compound & symmetry & method & result \\
\hline
Fe₂(HPO₃)₃ (iron(III) phosphite) & #176 & r2SCAN+U shifted to the HSE06 gap & refractive index in the long-wavelength limit 1.72; optical dielectric constant 2.95; index of refraction at 589 nm 1.75; zero-frequency electronic birefringence Δn(0) 0.034; optical anisotropy Δn (589 nm) 0.037; ν_d 24 \\
BaMn(SO4)2 & P321 & r2SCAN+U shifted to the HSE06 gap & refractive index in the long-wavelength limit 1.62; optical dielectric constant 2.64; index of refraction at 589 nm 1.64; zero-frequency electronic birefringence Δn(0) 0.008; optical anisotropy Δn (589 nm) 0.009; ν_d 73 \\
AgBaSeF & #129 & r2SCAN shifted to the HSE06 gap & refractive index in the long-wavelength limit 2.28; optical dielectric constant 5.22; index of refraction at 589 nm 2.46; zero-frequency electronic birefringence Δn(0) 0.046; optical anisotropy Δn (589 nm) 0.108; energy at which direct absorption first reaches 1 per micrometre 2.30 eV \\
C₁₇H₁₉ClN₂S & #7 & r2SCAN+rVV10 shifted to the HSE06 gap & refractive index in the long-wavelength limit 1.76; optical dielectric constant 3.11; index of refraction at 589 nm 1.80; zero-frequency electronic birefringence Δn(0) 0.155; optical anisotropy Δn (589 nm) 0.171; ν_d 27 \\